Computed values

r2SCAN with spin–orbit coupling gives half-Heusler TiRhBi (remark: The undoped crystal's own electrons and holes change the coefficient by 10 μV/K or more up to 10¹⁹ per cm³ at 900 K, and the second set's often at heavier doping and lower temperature too. Those values hang on the gap, and on giving electrons and holes the same relaxation time) a relaxation-time-normalized electrical conductivity of the undoped crystal at 600 K of 0.0031 ×10¹⁸ per Ω m s and a relaxation-time-normalized electrical conductivity of the undoped crystal at 900 K of 0.11 ×10¹⁸ per Ω m s.
HSE06 with spin–orbit coupling gives orthorhombic Sr₂ZnAs₂ (space group Cmc2₁) an intrinsic σ/τ along the a axis at 600 K of 5.4e-05 ×10¹⁸ per Ω m s, an intrinsic σ/τ along the a axis at 900 K of 0.0044 ×10¹⁸ per Ω m s, an undoped electrical conductivity over relaxation time along the b axis at 600 K of 4e-05 ×10¹⁸ per Ω m s, an undoped electrical conductivity over relaxation time along the b axis at 900 K of 0.0025 ×10¹⁸ per Ω m s, an undoped electrical conductivity over relaxation time along the c axis at 600 K of 4.5e-05 ×10¹⁸ per Ω m s and an undoped electrical conductivity over relaxation time along the c axis at 900 K of 0.0033 ×10¹⁸ per Ω m s.